DFT results

When Sr2Cu(HSeO3)2(SeO3)2 (P-1, #2) is calculated with DFT-r2SCAN, the bulk over shear modulus is 1.85, the longitudinal sound speed is 4.02 km/s, the transverse sound speed is 2.26 km/s, the mean sound speed is 2.51 km/s, the Debye temperature is 308 K and the minimum lattice thermal conductivity is 0.81 W/(m K).
We ran DFT-r2SCAN on MnScGaS4 (Pnma) and found that its bulk over shear modulus is 2.05, its longitudinal sound speed is 5.86 km/s, its transverse sound speed is 3.18 km/s, its mean sound speed is 3.55 km/s, its Debye temperature is 386 K and its minimum lattice thermal conductivity is 0.90 W/(m K).